DFT results

We ran DFT-PBEsol on NbFeSb half-Heusler and found that its cell volume V (Z = 4) is 204.2 Å³ and its volume per atom is 17.02 Å³.

When Hf5 N5 O2 (#12) is calculated with DFT-r2SCAN, the conventional cell volume (24 atoms) is 275.7 Å³.

We ran DFT-r2SCAN on Be1 Pb5 S3 Se3 (#156) and found that its volume of the unit cell (12 atoms) is 382.9 Å³ and its volume per atom is 31.91 Å³.

We ran MACE-MPA-0 (machine-learned potential) on Mg7 V1 (#225) (remark: not the ground state) and found that its cell volume is 693.7 Å³ and its number of formula units Z is 4.

We ran DFT (LDA) on Ge1 N2 Zn1 (#187) (remark: doubtful: it relaxed to a cell whose proportions differ from the given one's by over 8%) and found that its unit cell volume (4 atoms) is 47.18 Å³.

When CsCl-type LiPd (#221) is calculated with DFT-r2SCAN, the conventional cell volume is 26.20 Å³ and the number of formula units Z is 1.

We ran MACE-MPA-0 (machine-learned potential) on Br4 Cs2 F2 Mn1 (#139) and found that its cell volume is 620.7 Å³ and its number of atoms in the cell is 18.

We ran DFT-PBEsol on Bi1 O1 Se1 (#139) and found that its volume of the unit cell (12 atoms) is 243.1 Å³.